Simulation summary

r2SCAN + SOC run on Al1 Ca1 Na1 O7 Si2 (P21, no. 4) finished: hole-band spin splitting = 0.00 meV, conduction-band spin splitting Δ_c = 0.00 meV
r2SCAN+rVV10 run on P2 Se6 Ti1 (Fdd2, no. 43) finished: atomic volume = 27.9 Å³/atom
r2SCAN run on Be1 Ge1 N2 (Pna21, no. 33) finished: specific heat at constant volume at 298 K = 0.528 J/g·K
HSEsol run on Cu3AsSe4 (P-43m) finished: lowest zone-center optical phonon frequency (negative if imaginary) = 58.44 cm^-1
r2SCAN with HSE06 band edges run on Ga3 O14 Sb1 Si2 Sr3 (P321, no. 150), Al substitutional on Si (AlSi) finished: full width at half maximum of the emission band at room temperature for electron capture at charge 0 = 0.72 eV
r2SCAN+rVV10 run on Ag2 Ge1 Te3 (Imm2, no. 44) (remark: metallic, and in good metals electrons carry most of the heat) finished: Pugh's ductility index (B/G) = 3.75, longitudinal speed of sound = 3.24 km/s, transverse sound velocity = 1.44 km/s, mean sound speed = 1.62 km/s, Debye characteristic temperature = 154 K, minimum lattice contribution to the thermal conductivity = 0.35 W m-1 K-1
r2SCAN run on MoRuP2 (P63/mmc) finished: Ru quadrupolar coupling constant C_Q (absolute value) = 16.1 MHz, highest NQR transition frequency for Ru = 4.84 MHz, EFG tensor eigenvalue V_zz for P = 0.72 ×10²¹ V/m², asymmetry parameter of the electric field gradient at P = 0.00
r2SCAN run on TbNiAl4 (Cmcm) finished: EFG tensor eigenvalue V_zz for Ni = -1.86 ×10²¹ V/m², asymmetry parameter of the electric field gradient at Ni = 0.96, Ni quadrupolar coupling constant C_Q (absolute value) = 7.30 MHz, highest NQR transition frequency for Ni = 4.17 MHz